Calculated properties

Zr3Pt3Zn2Al (Amm2) by DFT-r2SCAN => C44 58.5 GPa, C55 76.6 GPa, C66 77.8 GPa
YSnF7 (P21/c), holes by r2SCAN with spin–orbit coupling (remark: The holes are so heavy that they may hop rather than move in bands, which the calculation assumes) => Seebeck coefficient (1e+18 cm⁻³ doping, 300 K) 779 uV/K, Seebeck coefficient (1e+19 cm⁻³ doping, 300 K) 581 uV/K, Seebeck coefficient (1e+20 cm⁻³ doping, 300 K) 382 uV/K, Seebeck coefficient (1e+21 cm⁻³ doping, 300 K) 182 uV/K
Ba3Sc2F12 (P4/mbm), hole transport by r2SCAN with spin–orbit coupling (remark: The holes are so heavy that they may hop rather than move in bands, which the calculation assumes) => Seebeck coefficient (1e+18 cm⁻³ doping, 900 K) 854 uV/K, Seebeck coefficient (1e+19 cm⁻³ doping, 900 K) 656 uV/K, Seebeck coefficient (1e+20 cm⁻³ doping, 900 K) 458 uV/K, Seebeck coefficient (1e+21 cm⁻³ doping, 900 K) 262 uV/K
Si3C (C2/m), -1.5% biaxial strain parallel to (001) by PET-OMat-S (machine-learned potential) (remark: without LO-TO splitting) => highest optical phonon frequency at Γ 690 1/cm
BaZrO3 (I4/mcm), (001) surface, BaO termination above ZrO2 and, on the other side, ZrO2 termination above BaO by DFT-r2SCAN => mean surface energy γ 1.17 J m-2, filled surface-state level above E_v 0.76 eV, mean surface stress (f_xx + f_yy)/2 (tension positive) 1.9 N/m
HfNiIrGa (I-4m2) by DFT-r2SCAN => E_form -0.7 eV per atom
CoGa2Al2 (P4mm), (100) surface, spin-unpolarized by DFT-r2SCAN => work function φ 4.2 eV
Y4CoCuS2 (Amm2), -3% biaxial strain parallel to (001) by DFT-r2SCAN => longest Cu–X distance (X = first-shell neighbor) 2.454 Å, relative change in the (001) interplanar spacing 2.261 %